With DFT-r2SCAN, we obtain for ordered Mg0.5Zn0.5S (space group R3m, no. 160) a mass density of 3.029 g/cm³, a mean nearest-neighbour distance of 2.369 Å, a lattice parameter along the a axis of 3.901 Å, a c lattice constant of 38.39 Å and an average distance from the S site to its 4 nearest neighbors of 2.393 Å.
Calculations on EuVO4 (space group I41/amd) with r2SCAN shifted to the HSE06 gap yield a refractive index perpendicular to the c axis at 589 nm of 1.94 and a real part of the refractive index for E ∥ c at 589 nm of 2.13.
Calculations on Cu2C3S3 (space group P-1, no. 2) with r2SCAN with spin–orbit coupling (remark: The undoped crystal's own electrons and holes change the coefficient by 10 μV/K or more up to 10²¹ per cm³ at 300 K, up to 10²¹ at 600 K and up to 10²¹ at 900 K, and the second set's often at heavier doping and lower temperature too. Those values, of which some even have their sign reversed, hang on the overlap, and on giving electrons and holes the same relaxation time. r2SCAN can close a real gap. HSE06 gives these bands no gap) yield an undoped electrical conductivity normalised by relaxation time τ (third principal axis, 300 K) of 20 ×10¹⁸ per Ω m s, an undoped electrical conductivity normalised by relaxation time τ (third principal axis, 600 K) of 20 ×10¹⁸ per Ω m s and an undoped electrical conductivity normalised by relaxation time τ (third principal axis, 900 K) of 20 ×10¹⁸ per Ω m s.
With r2SCAN+U, we obtain for Na3Sr2UO6 (space group C2/m, no. 12) a mean net atomic charge of Na from Bader analysis of 0.87 e, a mean net atomic charge of Sr from Bader analysis of 1.55 e, a mean net atomic charge of U from Bader analysis of 2.69 e and a mean net atomic charge of O from Bader analysis of -1.40 e.
With HSE06+BSE, we obtain for Sr2Sb2O4BrCl (space group Pm, no. 6) a binding energy of the first direct exciton of 0.667 eV and a refractive index at 589 nm including excitonic effects of 2.141.
Calculations on CoNi6Sb (space group P4/mmm, no. 123) with DFT-r2SCAN yield a magnitude of the spin contribution to the cobalt magnetic moment in the presence of SOC of 2.10 μB.
Calculations on ordered SnS0.5Te0.5 (space group R-3m, no. 166) (cell parameters taken from Pb2STe) with DFT-PBEsol yield a lowest ω_opt(Γ) (< 0 if imaginary) of -78.78 cm^-1.
With r2SCAN+rVV10, we obtain for KNa2ScBr6 (space group R3, no. 146) a me* (DOS) of 23 m_e, a Nc at room temperature of 2.7e+21 cm⁻³, a ΔE to next CB of 0.01 eV, a mh of 15 m_e, a valence-band density-of-states effective mass of 23 m_e and an effective density of states for holes at room temperature of 2.8e+21 cm⁻³.
With DFT-r2SCAN, we obtain for Ba2Rh5Sn4 (space group Fmmm, no. 69) a bulk modulus B of 90 GPa.
With r2SCAN+U shifted to the HSE06 gap, we obtain for Fe2VO3(PO4) (space group Cm, no. 8) an index of refraction at 589 nm along a principal axis tilted 11° from a of 2.12, a RI at 589 nm (22° from the c axis) of 2.38 and a refractive index nb at 589 nm of 2.44.
Calculations on B vacancy in h-BN (space group P63/mmc) (in the growth that favours it most) with r2SCAN+rVV10 with HSE06 band edges yield an E_form (EF at midgap) of 7.15 eV.
Calculations on Na2BaBr4 (space group Cmcm, no. 63) with r2SCAN+rVV10 shifted to the HSE06 gap yield a direct absorption onset at α = 1 μm⁻¹ of 5.63 eV, a calculated absorption onset relative to the band gap of 0.38 eV, a direct absorption onset at α = 10 μm⁻¹ of 6.10 eV, a direct absorption coefficient at 589 nm of 0.00 per μm and an ideal solar cell efficiency for a 0.5 μm thick absorber with direct absorption only of 0.0 %.
Calculations on Cs2BiSb2 (space group Fmmm, no. 69) with r2SCAN+rVV10 yield a me* along a of 1.1 m_e, an electron effective mass along b of 2.7 m_e and an electron effective mass along [001] of 6.7 m_e.
Calculations on SrAg2GeS4 (space group I222) with DFT-r2SCAN yield a refractive index for polarisation parallel to the a-axis of 2.569, a refractive index for light polarized along the b axis of 2.499 and an index of refraction for c-polarized light of 2.324.
With r2SCAN+rVV10, we obtain for K2PuS3 (space group C2/m, no. 12) a hole effective mass along b of 1.8 m_e, a hole eff. mass (9° from a) of 6.8 m_e and a hole effective mass at 9 degrees from the direction perpendicular to the ab plane of 13 m_e.
With PET-MAD-S 1.6 (machine-learned potential), we obtain for FrNa2AsS4 (space group I-42m) a lowest ω_opt(Γ) (< 0 if imaginary) of 29.12 cm^-1.
Calculations on Ba2ZnCuP2 (space group P-6m2, no. 187) with vdW-DF-cx yield a ΔHf of -0.78 eV/atom.
Calculations on Ta2PtS7 (space group C2/m) with r2SCAN+rVV10 yield an average volume per atom of 19.7 Å³/atom.
With r2SCAN+rVV10, we obtain for Ni2Sc2Te5 (space group P-1, no. 2) a ΔHf of -0.77 eV/atom.
Calculations on K2CoF2Br2 (space group C2/m, no. 12) ((001) in-plane biaxial strain of -1%) with DFT-PBEsol (remark: doubtful: the cell isn't fully relaxed; without LO-TO splitting) yield a top zone-centre optical mode of 465 cm^-1.
With r2SCAN+rVV10 shifted to the HSE06 gap, we obtain for YAlTe2 (space group Pm) a refractive index nb at 589 nm of 2.71, an index of refraction at 589 nm along a principal axis tilted 3° from a of 4.06 and a refractive index at 589 nm approximately along c* of 4.46.
Calculations on ZnMo2O7 (space group P2_1, no. 4) with DFT-r2SCAN yield a hole Fröhlich parameter αh of 6.51 and a mean energy of the longitudinal polar phonons of 45 meV.
Calculations on Cs2HfGe3O9 (space group P6_3/m, no. 176) with DFT-r2SCAN yield an average volume per atom of 16.7 Å³/atom.
With r2SCAN with spin–orbit coupling, we obtain for hole-type charge carriers in Zn(HSO4)2 (space group P2_1/c, no. 14) a Seebeck coefficient at room temperature and a carrier concentration of 1e+18 cm⁻³ of 638 μV K⁻¹, a Seebeck coefficient at room temperature and a carrier concentration of 1e+19 cm⁻³ of 440 μV K⁻¹, a Seebeck coefficient at room temperature and a carrier concentration of 1e+20 cm⁻³ of 249 μV K⁻¹ and a Seebeck coefficient at room temperature and a carrier concentration of 1e+21 cm⁻³ of 102 μV K⁻¹.